Calculated properties

We ran r2SCAN+rVV10 on the Pt₃Sn(111)–zinc oxide (101̄0) interface and found that its interfacial separation is 2.24 angstrom.
We ran r2SCAN meta-GGA on triclinic LiSc₂Cr₃O₆(CO₃)₂ (P1̄) and found that its incompressibility is 85 GPa.
We ran r2SCAN meta-GGA on cubic TiMnFeSb (F4̄3m) and found that its unscreened free-carrier plasma energy ħω_p is 3.25 eV, its energy of the lowest plasmon mode is 18.52 eV, its solar absorptance α_s (opaque) is 46 %, its visible transmittance T_vis at a film thickness of 10 nm is 19 % and its average interband ε₂ between 800 and 2500 nm is 23.
We ran r2SCAN meta-GGA on Ni3Sb (Pm-3m) and found that its absorptive part of the interband relative permittivity at 3 eV is 9.0 and its absorptive part of the interband relative permittivity at 5 eV is 8.5.
When a Li substitutional on Zn (Li_Zn) in trigonal Ba₃ZnNb₂O₉ (P3̄m1) (optimal growth conditions for forming the defect) is calculated with r2SCAN with HSE06 band edges, the defect formation energy of the -1 charge state for E_F at the valence band edge is 1.91 eV.
When tetragonal Cu₄Cl₂IBr (I4̄) is calculated with DFT (PBEsol), the enthalpy of formation is -0.35 eV atom⁻¹.
When rhombohedral Ca₂AgRuO₆ (R3) is calculated with r2SCAN meta-GGA, the effective mass of holes in the a–b plane is 3.8 m_0 and the c-axis hole mass m_h,c is 3.0 m_0.
When Y5Mo2C7 (Cmmm) is calculated with r2SCAN meta-GGA, the incompressibility is 149 GPa.
We ran r2SCAN meta-GGA on monoclinic Ni₈Ir₂Ge(112) surface (C2/m) and found that its γ_surf is 1.99 J/m^2.
When Mg2VCl6 (C2/m) is calculated with r2SCAN+U+rVV10, the enthalpy of formation is -1.98 eV atom⁻¹.
We ran r2SCAN+U on monoclinic Pb₂MnReO₆ (C2/m) and found that its D(E_F) is 0.25 per eV per atom.
When LuNiO3 (P21/c) is calculated with r2SCAN+U, the conduction-band effective mass is 1.50 m_0.
When triclinic C₁₂H₁₆Cl₂N₂O (P1̄) is calculated with r2SCAN+rVV10, the energy above the convex hull is 188 meV per atom, the cohesive energy per atom is 4.62 eV atom⁻¹ and the crystal density is 1.42 g/cc.
We ran PET-MAD-S 1.6 (machine-learned potential) on orthorhombic LaYPtZn (Amm2) and found that its lowest zone-center optical phonon frequency (negative if imaginary) is 63.12 cm⁻¹.
We ran r2SCAN meta-GGA on monoclinic Y₂O₃(201̄) surface (C2/m) (top layer O, then O and 2 Y) and found that its γ_surf is 0.91 J/m^2. Experimentally, Y2O3 (monoclinic, C2/m) has a mean surface energy of 2.78 J/m² (surface enthalpy).
When tetragonal B₄P₂AsSb (P4̄m2) is calculated with DFT (PBEsol), the lowest zone-center optical phonon frequency (negative if imaginary) is 126.0 cm⁻¹.